DFT results

| Compound | Symmetry | Method | Result |
|---|---|---|---|
| SrAs₂ | I4/mmm | r2SCAN+rVV10 | energy width of the hyperbolic regime 3.07 eV; chroma C* 6; L* colour parameter 86; a* -2; CIE 1976 colour parameter b* 6; smallest eigenvalue of the plasma frequency tensor 1.84 eV |
| Pt₂MgSc | P4/mmm | DFT-r2SCAN | energy width of the hyperbolic regime 0.10 eV; chroma C* 8; L* colour parameter 83; a* -1; CIE 1976 colour parameter b* 8; smallest eigenvalue of the plasma frequency tensor 2.38 eV |
| BaZnSb8 | P4/nmm | r2SCAN+rVV10 | energy width of the hyperbolic regime 0.74 eV; chroma C* 10; L* colour parameter 94; a* -3; CIE 1976 colour parameter b* 10; smallest eigenvalue of the plasma frequency tensor 1.06 eV |
| ZrBe₂N₂ | P-3m1 | r2SCAN+rVV10 | energy width of the hyperbolic regime 1.77 eV; chroma C* 7; L* colour parameter 82; a* -3; CIE 1976 colour parameter b* 7; α_sol (flat surface) 43 % |
| SnAuLi | P6₃/mmc | r2SCAN+rVV10 | energy width of the hyperbolic regime 0.00 eV; chroma C* 1; L* colour parameter 86; a* 0.00; CIE 1976 colour parameter b* 1; smallest eigenvalue of the plasma frequency tensor 5.68 eV |
| Au₅Sr | P6/mmm | DFT-r2SCAN | energy width of the hyperbolic regime 0.00 eV; chroma C* 12; L* colour parameter 82; a* 5; CIE 1976 colour parameter b* 11; smallest eigenvalue of the plasma frequency tensor 5.12 eV |
| Nb₃Ta₂ | Fmmm | DFT-r2SCAN | energy width of the hyperbolic regime 0.00 eV; chroma C* 4; L* colour parameter 75; a* 3; CIE 1976 colour parameter b* -3; smallest eigenvalue of the plasma frequency tensor 7.43 eV |
| Ir₂Mg | P6₃/mmc | DFT-r2SCAN | energy width of the hyperbolic regime 0.00 eV; chroma C* 3; L* colour parameter 84; a* -3; CIE 1976 colour parameter b* 0.00; smallest eigenvalue of the plasma frequency tensor 4.13 eV |
| CuI₃ | R-3m | r2SCAN+D4 | energy width of the hyperbolic regime 0.56 eV; chroma C* 13; L* colour parameter 51; a* -5; CIE 1976 colour parameter b* 12; plasmonic quality factor −ε_1/ε_2 at 633 nm 0.00 |
| InPdCa | P-62m | DFT-r2SCAN | energy width of the hyperbolic regime 0.00 eV; chroma C* 17; L* colour parameter 83; a* 5; CIE 1976 colour parameter b* 16; smallest eigenvalue of the plasma frequency tensor 4.49 eV |
| Nb₅PbSe₈ | C2/m | DFT-r2SCAN | energy width of the hyperbolic regime 0.00 eV; chroma C* 10; L* colour parameter 72; a* 1; CIE 1976 colour parameter b* 10; smallest eigenvalue of the plasma frequency tensor 0.86 eV |
| InHgMg₂ | I4/mmm | DFT-r2SCAN | energy width of the hyperbolic regime 0.00 eV; chroma C* 6; L* colour parameter 89; a* 5; CIE 1976 colour parameter b* -3; smallest eigenvalue of the plasma frequency tensor 9.56 eV |